Calculated properties

Crystal & Space group & Method & Result \\
\hline
Al$_3$PdCa & I4mm, No. 107 & DFT-r2SCAN & absorptive part of the interband relative permittivity at 0.5 eV 38; absorptive part of the interband relative permittivity at 0.75 eV 33; absorptive part of the interband relative permittivity at 1 eV 34; absorptive part of the interband relative permittivity at 1.25 eV 28; absorptive part of the interband relative permittivity at 1.5 eV 24; absorptive part of the interband relative permittivity at 2 eV 14 \\
BaPt2In9 & P6/mmm & DFT-r2SCAN & absorptive part of the interband relative permittivity at 0.5 eV 64; absorptive part of the interband relative permittivity at 0.75 eV 70; absorptive part of the interband relative permittivity at 1 eV 53; absorptive part of the interband relative permittivity at 1.25 eV 46; absorptive part of the interband relative permittivity at 1.5 eV 52; absorptive part of the interband relative permittivity at 2 eV 25 \\
AlGa$_5$Ti$_6$ & C2/m, No. 12 & DFT-r2SCAN & absorptive part of the interband relative permittivity at 0.5 eV 28; absorptive part of the interband relative permittivity at 0.75 eV 20; absorptive part of the interband relative permittivity at 1 eV 19; absorptive part of the interband relative permittivity at 1.25 eV 21; absorptive part of the interband relative permittivity at 1.5 eV 20; absorptive part of the interband relative permittivity at 2 eV 17 \\
Pt$_3$Pd$_3$Hf$_2$ & Pmmm, No. 47 & DFT-r2SCAN & absorptive part of the interband relative permittivity at 3 eV 30; absorptive part of the interband relative permittivity at 5 eV 9.6 \\
FeRhAu & Cmcm & DFT-r2SCAN & absorptive part of the interband relative permittivity at 0.5 eV 82; absorptive part of the interband relative permittivity at 0.75 eV 47; absorptive part of the interband relative permittivity at 1 eV 42; absorptive part of the interband relative permittivity at 1.25 eV 39; absorptive part of the interband relative permittivity at 1.5 eV 32; absorptive part of the interband relative permittivity at 2 eV 24 \\
Fe$_2$ScB$_2$C & I4/mmm, No. 139 & DFT-r2SCAN & absorptive part of the interband relative permittivity at 0.5 eV 39; absorptive part of the interband relative permittivity at 0.75 eV 38; absorptive part of the interband relative permittivity at 1 eV 35; absorptive part of the interband relative permittivity at 1.25 eV 31; absorptive part of the interband relative permittivity at 1.5 eV 30; absorptive part of the interband relative permittivity at 2 eV 22 \\
Ga$_2$Ru$_3$Ge & Cmmm, No. 65 & DFT-r2SCAN & absorptive part of the interband relative permittivity at 3 eV 13; absorptive part of the interband relative permittivity at 5 eV 6.1 \\
Rh$_5$Gd & P6/mmm, No. 191 & DFT-r2SCAN & absorptive part of the interband relative permittivity at 0.5 eV 124; absorptive part of the interband relative permittivity at 0.75 eV 80; absorptive part of the interband relative permittivity at 1 eV 53; absorptive part of the interband relative permittivity at 1.25 eV 36; absorptive part of the interband relative permittivity at 1.5 eV 34; absorptive part of the interband relative permittivity at 2 eV 22 \\